Calculated properties

| Compound | Space group | Functional | Lowest optical phonon at the zone centre (negative if imaginary) [cm⁻¹] | Mean electronic relative permittivity | Mean lattice thermal conductivity at 300 K [W/(m K)] | Lattice thermal conductivity across the c axis at 300 K [W/(m K)] | Lattice thermal conductivity along the c axis at 300 K [W/(m K)] | Mean lattice thermal conductivity at 300 K with a single isotope of each element [W/(m K)] |
|---|---|---|---|---|---|---|---|---|
| Ba2SF2 | P-3m1 | PBEsol | 75.60 | 3.431 | 4.586 | 4.508 | 4.740 | 4.598 |